DFT results

With SOGGA, we obtain for Nb₂FeNi₉ intermetallic (space group P4/mmm, No. 123) (on the lattice of Zr2FeNi9) a density of states within about 0.4 eV of the Fermi energy of 1.192 states/eV per atom, a spin polarisation near the Fermi level of -25.98 % and a largest atomic spin magnetic moment of 3.028 μB.

With DFT-r2SCAN, we obtain for the tantalum oxide Ta₃O₈ (space group Pmma, No. 51) (+1.5% uniaxial strain along [010], other dimensions held) a density of states within about 0.4 eV of the Fermi energy of 0.427 states/eV per atom, an E_strain of 5.830 meV per atom and a uniaxial stress (tension positive) of 9.039 GPa.

Calculations on Mg substituting for Pt in L12 MnPt3 (space group Pm-3m) (1 in 24) with DFT-r2SCAN yield a density of states within about 0.4 eV of the Fermi energy of 0.617 states/eV per atom, a spin polarisation near the Fermi level of 15.61 %, a total spin moment per cell of 34.77 μB and a largest atomic spin magnetic moment of 3.984 μB.

With DFT-PBEsol, we obtain for a substitutional tin impurity at the niobium site (Sn_Nb) in NbW₃ intermetallic (space group P4₂/mmc, No. 131) (1 in 8) a density of states within about 0.4 eV of the Fermi energy of 0.590 states/eV per atom.

Calculations on Fe6PtNi5 (space group Cmmm) with DFT-HSE06 (remark: doubtful: the cells may be in different spin or electronic states, so their differences needn't come from the stated change) yield a density of states within about 0.4 eV of the Fermi energy of 0.420 states/eV per atom, a spin polarisation near the Fermi level of -50.35 % and a largest atomic spin magnetic moment of 3.345 μB.

With DFT-PBEsol, we obtain for Ta₃Co intermetallic (space group Pm-3n, No. 223) a density of states within about 0.4 eV of the Fermi energy of 0.768 states/eV per atom.

With SOGGA11, we obtain for a neutral missing scandium atom (v_Sc) in ScCoPdZn intermetallic (space group F-43m, No. 216) (32-atom cell) a density of states within about 0.4 eV of the Fermi energy of 0.631 states/eV per atom.

Calculations on Rh substituting for Ge in Cu2GeS3 (space group Imm2) (1 in 5) with DFT-r2SCAN yield a density of states within about 0.4 eV of the Fermi energy of 0.226 states/eV per atom.

With optB88-vdW, we obtain for Sr2Pd3InSn4 (space group P-4m2) a density of states within about 0.4 eV of the Fermi energy of 0.443 states/eV per atom.

Calculations on WNi3 (space group P21/m) (on the lattice of TaNi3) with DFT-PBEsol yield a density of states within about 0.4 eV of the Fermi energy of 0.717 states/eV per atom.

With TPSS, we obtain for HfTiTe4 (space group Imm2) (remark: doubtful: the cell's symmetry or starting geometry may have kept it from a lower structure) a density of states within about 0.4 eV of the Fermi energy of 0.597 states/eV per atom.

Calculations on a substitutional yttrium impurity at the hafnium site (Y_Hf) in ordered Hf₀.₅Zr₀.₅As₀.₅P₀.₅ (space group P-3m1, No. 164) (1 in 8) with DFT-PBEsol yield a density of states within about 0.4 eV of the Fermi energy of 0.280 states/eV per atom.

With TPSS, we obtain for a substitutional carbon impurity at the nitrogen site (C_N) (next to 1 Hf and 5 Zr) in hafnium zirconium niobium nitride Hf₂Zr₃NbN₆ (space group P4mm, No. 99) (16.7% C) a density of states within about 0.4 eV of the Fermi energy of 0.288 states/eV per atom.

With TASK, we obtain for a substitutional copper impurity at the gold site (Cu_Au) in palladium gold selenide Pd₂AuSe₃ (space group P-3m1, No. 164) (1 in 6) a density of states within about 0.4 eV of the Fermi energy of 0.320 states/eV per atom.

With DFT-r2SCAN, we obtain for a neutral missing zinc atom (v_Zn) in Pd₆ZnBi intermetallic (space group P4/mmm, No. 123) (32-atom cell) a density of states within about 0.4 eV of the Fermi energy of 0.701 states/eV per atom.

Calculations on TaSn2 (space group Fddd) with r2SCAN+D3(BJ)-ATM yield a density of states within about 0.4 eV of the Fermi energy of 0.469 states/eV per atom.

Calculations on a substitutional indium impurity at the palladium site (In_Pd) (next to 8 Ag and 4 Pd) in Pd₄Ag₅ intermetallic (space group C2/m, No. 12) (1 in 16) with HSE03 yield a density of states within about 0.4 eV of the Fermi energy of 0.245 states/eV per atom.

With DFT-HSE06, we obtain for a substitutional tellurium impurity at the phosphorus site (Te_P) in NiAs-type AlP (space group P6₃/mmc, No. 194) (1 in 18) a density of states within about 0.4 eV of the Fermi energy of 0.049 states/eV per atom.

Calculations on a substitutional gallium impurity at the zinc site (Ga_Zn) in BaLaAu₂Zn₂ intermetallic (space group P-3m1, No. 164) (25% Ga) with TM yield a density of states within about 0.4 eV of the Fermi energy of 0.764 states/eV per atom.

With rev-vdW-DF2, we obtain for a substitutional aluminum impurity at the boron site (Al_B) in hafnium boride HfB₂ (space group P-3m1, No. 164) (1 in 36) a density of states within about 0.4 eV of the Fermi energy of 0.098 states/eV per atom.

Calculations on a neutral Ta vacancy in TaMnPt2 (space group P4/mmm) (32-atom cell) with EV93 yield a density of states within about 0.4 eV of the Fermi energy of 0.444 states/eV per atom, a spin polarisation near the Fermi level of -63.68 %, a total spin moment per cell of 20.15 μB and a largest atomic spin magnetic moment of 3.338 μB.

Calculations on a substitutional aluminum impurity at the tin site (Al_Sn) (site 3 of 8) in ordered Sn₀.₅Ge₀.₄₃₇₅Si₀.₀₆₂₅ (space group P1, No. 1) (1 in 16) with DFT-r2SCAN yield a density of states within about 0.4 eV of the Fermi energy of 0.124 states/eV per atom.

With TM, we obtain for ordered La₂Ni₃AuSi₀.₅Ge₃.₅ (space group I-42m, No. 121) a density of states within about 0.4 eV of the Fermi energy of 0.565 states/eV per atom.

With DFT-PBEsol, we obtain for Ir substituting for Co (site 1 of 2) in C14 NbCo2 (space group P63/mmc) (1 in 24) a density of states within about 0.4 eV of the Fermi energy of 1.452 states/eV per atom, a spin polarisation near the Fermi level of -3.78 %, a total spin moment per cell of 4.679 μB and a largest atomic spin magnetic moment of 0.512 μB.

Calculations on a neutral missing tantalum atom (v_Ta) (next to 5 Pd and 9 Ta) in Ta₃Pd₂ intermetallic (space group I4/mmm, No. 139) (25-atom cell) with DFT-PBEsol yield a density of states within about 0.4 eV of the Fermi energy of 0.786 states/eV per atom.

Calculations on a substitutional cobalt impurity at the copper site (Co_Cu) in Ta₄CuGa intermetallic (space group I422, No. 97) (1 in 4) with HSE12 yield a density of states within about 0.4 eV of the Fermi energy of 0.460 states/eV per atom.

With DFT-PBEsol, we obtain for WTi2S6 (space group P-31m) a density of states within about 0.4 eV of the Fermi energy of 0.559 states/eV per atom, a spin polarisation near the Fermi level of 2.63 % and a largest atomic spin magnetic moment of 0.581 μB.

Calculations on Co₃RhPt₂Al₈ intermetallic (space group Cm, No. 8) with DFT (LDA) yield a density of states within about 0.4 eV of the Fermi energy of 0.384 states/eV per atom.

With DFT (LDA), we obtain for Sn₂PbGeSe₈ (space group P2/m, No. 10) a density of states within about 0.4 eV of the Fermi energy of 0.555 states/eV per atom and a maximum zone-centre phonon frequency ω_max of the modelled cell of 216.7 1/cm.

Calculations on a neutral missing copper atom (v_Cu) in ytterbium copper antimonide YbCuSb (space group P6₃/mmc, No. 194) (24-atom cell) with r2SCAN+SOC (remark: doubtful) yield a density of states within about 0.4 eV of the Fermi energy of 3.721 states/eV per atom.

Calculations on bilayer nickelate La₃Ni₂O₆ with r2SCAN-L yield a density of states within about 0.4 eV of the Fermi energy of 0.232 states/eV per atom.

Calculations on the yttrium silicide Y₄Si₃ (space group I-43d, No. 220) with HSEsol (remark: doubtful: the average over energy may be far from the value at the Fermi level itself, and can even change the other way) yield a density of states within about 0.4 eV of the Fermi energy of 0.340 states/eV per atom.